In<sub>3</sub>NiMg<sub>2</sub> (Cmcm); r2SCAN; shortest Ni–In bond length: 2.53 Å; shortest Mg–Ni bond length: 2.63 Å
W<sub>3</sub>NbS<sub>7</sub>Te (P3m1), point defect N<sub>S</sub> (site 4 of 7), 1 in 21; HSE06+D3(BJ); ΔE<sub>sub</sub>: 2.34 eV